1. Fd-3m C(111) with a F-43m SiC(110) overlayer, coincidence cell 2: r2SCAN+rVV10 with HSE06 band edges valence offset (film less substrate) -0.889 eV, conduction offset (film less substrate) -3.97 eV [lab value: C on SiC (4H): Schottky barrier for holes = 2.7 eV (graphite multilayer contact, solid state graphitization), Schottky barrier for electrons = 0.3 eV (graphite multilayer contact, solid state graphitization)]
2. F-43m GaAs(100) with a P63/mmc CuAlO2(10-10) overlayer: r2SCAN+rVV10 with HSE06 band edges valence offset (film less substrate) -1.96 eV, conduction offset (film less substrate) 0.240 eV
3. R-3m MgB9N(0001) with a Pmc21 AlInN2(010) [wurtzite (10-10)] overlayer: r2SCAN+rVV10 with HSE06 band edges valence offset (film less substrate) -1.38 eV, conduction offset (film less substrate) -1.22 eV
4. R-3 Ba2BiSbO6(11-20) with an I-42d ZnSnAs2(110) overlayer: r2SCAN+rVV10 with HSE06 band edges valence offset (film less substrate) 1.34 eV
5. Fd-3m Si(110) with a F-43m CuBr(110) overlayer: r2SCAN+rVV10 with HSE06 band edges (remark: not checked against measurements) valence offset (film less substrate) -0.78 eV, conduction offset (film less substrate) 0.29 eV
6. Fd-3m Ge(100) with a P-4m2 HgCdTe2(001) [zincblende (100)] overlayer: r2SCAN+rVV10 with HSE06 band edges valence offset (film less substrate) -0.717 eV, conduction offset (film less substrate) -0.956 eV
7. Pnma Mg2SiO4(101) on I-42m Cu2CdGeSe4(001): r2SCAN+rVV10 with HSE06 band edges valence offset (film less substrate) -1.97 eV, conduction offset (film less substrate) 3.98 eV
8. R-3m Tl2O(0001) with a F-43m InAs(110) overlayer: r2SCAN+rVV10 with HSE06 band edges valence offset (film less substrate) 0.265 eV, conduction offset (film less substrate) -0.408 eV
9. P4/nmm PrOI(001) with a Fm-3m NaBr(100) overlayer: r2SCAN+rVV10 with HSE06 band edges (remark: 4f levels left out) valence offset (film less substrate) -0.0369 eV, conduction offset (film less substrate) 0.980 eV
10. P-4m2 InGaP2(112) [zincblende (110)] with a P-4m2 AlGaAs2(112) [zincblende (110)] overlayer, coincidence cell 2: HSE06 hybrid DFT (remark: not checked against measurements) valence offset (film less substrate) 0.14 eV, conduction offset (film less substrate) 0.11 eV
11. C2/c LaNbO4(110) on Pnnm RuAs2(001): r2SCAN+rVV10 with HSE06 band edges valence offset (film less substrate) -2.52 eV, conduction offset (film less substrate) 1.74 eV
12. F-43m CuI(110) on R-3m KDyS2(10-14): r2SCAN+rVV10 with HSE06 band edges (remark: 4f levels left out) valence offset (film less substrate) 1.44 eV, conduction offset (film less substrate) 0.838 eV